First-principles data

the Bethe-Salpeter equation (on r2SCAN's bands) gives ordered inverse spinel Zn2TiO4 a lowest singlet exciton binding energy from the Bethe–Salpeter equation of 0.611 eV, an exciton singlet–triplet splitting of 37.7 meV, a lowest bright exciton oscillator strength for optimally polarised light of 0.7 per nm³, a first bright exciton's total oscillator strength of 0.229 per nm³, an offset above S_1 of the lowest singlet exciton that is not optically dark of 0.000 meV and an energy of the first bright exciton relative to the lowest singlet exciton of 266 meV.

the Bethe-Salpeter equation (on r2SCAN's bands) gives rhombohedral K2Cu3Se2Br (R-3m, no. 166) a lowest singlet exciton binding energy from the Bethe–Salpeter equation of 0.356 eV, an energy of the first bright exciton relative to the lowest singlet exciton of 0.000 meV, an offset above S_1 of the lowest singlet exciton that is not optically dark of 0.000 meV, a first bright exciton's total oscillator strength of 1.78 per nm³, a lowest bright exciton oscillator strength for optimally polarised light of 2.7 per nm³ and an exciton singlet–triplet splitting of 25.0 meV.